When Mn₅AgGe₄ [Pmm2] is calculated with DFT-r2SCAN, the E_f is 0.0 eV atom⁻¹.

When FeNb₃(PO₄)₆ [R3] is calculated with r2SCAN+U, the opposite-spin valence band edge below the VBM is 0.01 eV and the energy separation between the spin-up and spin-down conduction band minima is 0.16 eV.

When Rb₃Hg₂NiCl₉ [P-3m1] is calculated with r2SCAN+U+rVV10, the E_f is -1.4 eV atom⁻¹.

When Mg₁₀Ag₃Ga₃ [P-62m] is calculated with DFT-r2SCAN, the intraband plasma frequency is 4.42 eV, the Fermi-surface rms average of vF is 7.82 ×10⁵ m/s, the resistivity–mean free path product (ρλ) is 21.0 ×10⁻¹⁶ Ω m², the ωp,min is 4.39 eV, the ωp,max is 4.47 eV and the resistivity × MFP along the best axis is 20.2 ×10⁻¹⁶ Ω m².

We ran DFT-r2SCAN on Rb₂NaBi [P6₃/mmc] and found that its K0 is 12 GPa.

We ran DFT-r2SCAN on the (101) surface of Fe2MnGa [I4/mmm] (ending in half a plane of Fe over Mn) and found that its work function is 3.8 eV.

We ran DFT-HSE06 on the (001) surface plane of Cu₂MgGeTe₄ [I-42m] (half a layer of Cu termination above 2 Te, from the bulk band edges) and found that its surface ionization potential is 5.0 eV.

When CuPdBr₄ [C2/m] is calculated with r2SCAN+rVV10, the density-of-states mass of conduction electrons is 8.3 m₀, the effective density of states for electrons at T = 300 K is 6e+20 per cm³, the separation between the lowest conduction band and the next one of the same spin is 0.02 eV, the effective mass of holes is 1.7 m₀, the mh* (DOS) is 2.1 m₀ and the hole effective density of states (Nv) at 300 K is 7.4e+19 per cm³.

When Sb substituting for Se (site 1 of 3) in Nb2Mo2S5Se3 [P1] (1 in 6) is calculated with PET-OMat-S (machine-learned potential) (remark: doubtful: it includes the strain energy of another functional's geometry), the substitutional energy is 1.8 eV.

When NdCu₉Sn₄ [I4/mcm] is calculated with DFT-r2SCAN, the Vzz(Sn) is 11.2 ×10²¹ V/m² and the tin electric field gradient (EFG) asymmetry parameter is 0.47.

When a randomly mixed alloy of Cu₂ZnSn₀.₈₇₅Ge₀.₁₂₅S₄ [Pmn2₁] is calculated with DFT-HSE06, the calculated band gap with SOC is 1.28 eV and the calculated bandgap bowing coefficient b is 0.11 eV.

We ran DFT-HSE06 on YNb₃O₉ [P2₁] and found that its calculated Eg is 4.5 eV.